Computed values

DFT-r2SCAN run on Sr3AsBi [Pmmn] finished: hole mass (harmonic mean over directions) = 0.811 m_e
DFT-PBEsol run on In3Al3As4P2 [Cm], at 0.5 GPa finished: hole mass (harmonic mean over directions) = 0.194 m_e
DFT-PBEsol run on GaAl4AsSb4 [Imm2], at 4 GPa finished: hole mass (harmonic mean over directions) = 0.180 m_e
DFT-r2SCAN run on KZnAs [P63/mmc] finished: hole mass (harmonic mean over directions) = 0.137 m_e
rVV10 run on C10H10Au2Cl2N2O2 [P-1] (remark: doubtful) finished: hole mass (harmonic mean over directions) = 5.710 m_e
DFT-r2SCAN run on Pb4CdS2Se3 [Cm] finished: hole mass (harmonic mean over directions) = 0.235 m_e
DFT-PBEsol run on LiScNiSi [F-43m] finished: hole mass (harmonic mean over directions) = 0.430 m_e, shear modulus (Hill average) = 82.60 GPa, Young's modulus (Hill average) = 201.5 GPa, elastic constant C11 = 206.6 GPa, elastic constant C12 = 76.37 GPa
mBJ run on MoPF6 [R-3] (remark: doubtful) finished: hole mass (harmonic mean over directions) = 3.550 m_e
DFT (LDA) run on Sc2Si4O11 [P-1], at 1.5 GPa (remark: doubtful) finished: hole mass (harmonic mean over directions) = 5.138 m_e
DFT-PBEsol run on YMoN3 [Ama2] finished: hole mass (harmonic mean over directions) = 0.823 m_e, median energy of the optical transitions = 4.618 eV
DFT-r2SCAN run on BiSeO [I4/mmm] (remark: doubtful: two programs disagree under PBEsol) finished: hole mass (harmonic mean over directions) = 0.629 m_e
DFT-PBEsol run on Cu3TaS3Te [R3m], +2% uniaxial strain along [1-100] finished: hole mass (harmonic mean over directions) = 0.589 m_e, energy relative to the unstrained cell = 1.498 meV/atom, uniaxial stress, positive in tension = 1.187 GPa
GLLB-SC run on SrCu2O2 [I41/amd], +2.25% uniaxial strain along [110] finished: hole mass (harmonic mean over directions) = 1.136 m_e
DFT-PBEsol run on Tl2ZnF4 [I4/mmm] finished: hole mass (harmonic mean over directions) = 1.595 m_e, elastic constant C11 = 75.94 GPa, elastic constant C12 = 31.73 GPa, elastic constant C13 = 30.75 GPa, elastic constant C33 = 60.32 GPa
DFT-PBEsol run on LuGaB2O6 [R-3] finished: hole mass (harmonic mean over directions) = 1.779 m_e, shear modulus (Hill average) = 82.26 GPa, Young's modulus (Hill average) = 213.7 GPa, highest zone-centre vibration of the computed cell = 1226 cm⁻¹, energy of mixing from LuBO3 and GaBO3 in the R-3c structure = -2.368 meV/atom, Poisson's ratio (Hill average) = 0.299
DFT-r2SCAN run on BeCl2 [Ibam], on the lattice of BeBr2 finished: hole mass (harmonic mean over directions) = 3.487 m_e
DFT-PBEsol run on Rb2Li4UO6 [P-3m1] finished: hole mass (harmonic mean over directions) = 1.751 m_e
SCAN+rVV10 run on Mg2ScNbO6 [Fm-3m] (remark: doubtful) finished: hole mass (harmonic mean over directions) = 1.530 m_e
vdW-DF2 run on Al4InP2Sb3 [Imm2], -0.75% uniaxial strain along [001] finished: hole mass (harmonic mean over directions) = 0.126 m_e, energy relative to the unstrained cell = 0.287 meV/atom, uniaxial stress, positive in tension = -0.417 GPa
DFT-r2SCAN run on In6AlSb7 [R3] finished: hole mass (harmonic mean over directions) = 0.053 m_e
mBJ run on PbTl2MoWO8 [R3m] (remark: doubtful) finished: hole mass (harmonic mean over directions) = 2.207 m_e
DFT (LDA) run on Cs3RbLi2P2 [Pm] (remark: doubtful) finished: hole mass (harmonic mean over directions) = 1.318 m_e
TASK run on LiGaSTe [Cc] (remark: doubtful) finished: hole mass (harmonic mean over directions) = 0.865 m_e
DFT-PBEsol run on KMgBiI6 [P312], at 3 GPa (remark: doubtful) finished: hole mass (harmonic mean over directions) = 0.971 m_e